We ran r2SCAN on SrMgS2O8 [R-3] (evaluated at temperature T = 600 K) and found that its median free path ℓ of the phonons that carry heat is 2.9 nm, its median heat-carrier speed is 2.7 km s⁻¹ and its median phonon scattering time for heat-carrying modes is 1.0 ps.
We ran r²SCAN+U on TaNiBiO6 [P42nm] (evaluated at temperature T = 600 K) and found that its median free path ℓ of the phonons that carry heat is 16 nm, its median heat-carrier speed is 2.7 km s⁻¹ and its median phonon scattering time for heat-carrying modes is 5.1 ps.
When ErKO2 [R-3m] (evaluated at temperature T = 300 K) is calculated with r2SCAN, the median free path ℓ of the phonons that carry heat is 34 nm, the median heat-carrier speed is 3.0 km s⁻¹ and the median phonon scattering time for heat-carrying modes is 9.8 ps.
When Ti3GeO8 [C222] (at 600 K) is calculated with r2SCAN, the median free path ℓ of the phonons that carry heat is 16 nm, the median heat-carrier speed is 3.8 km s⁻¹ and the median phonon scattering time for heat-carrying modes is 3.2 ps.
We ran r2SCAN on MnSrPF [P4/nmm] (evaluated at temperature T = 600 K) and found that its median free path ℓ of the phonons that carry heat is 15 nm, its median heat-carrier speed is 2.6 km s⁻¹ and its median phonon scattering time for heat-carrying modes is 5.1 ps.
We ran r2SCAN on TaAlO4 [Pnc2] (evaluated at temperature T = 300 K) and found that its median free path ℓ of the phonons that carry heat is 42 nm, its median heat-carrier speed is 3.3 km s⁻¹ and its median phonon scattering time for heat-carrying modes is 10 ps.
We ran r2SCAN on Au2CuF8 [P21/c] (evaluated at temperature T = 300 K) and found that its median free path ℓ of the phonons that carry heat is 13 nm, its median heat-carrier speed is 1.6 km s⁻¹ and its median phonon scattering time for heat-carrying modes is 7.4 ps.
We ran r²SCAN+U on orthorhombic CoYO3 (evaluated at temperature T = 300 K) and found that its median free path ℓ of the phonons that carry heat is 66 nm, its median heat-carrier speed is 3.9 km s⁻¹ and its median phonon scattering time for heat-carrying modes is 13 ps.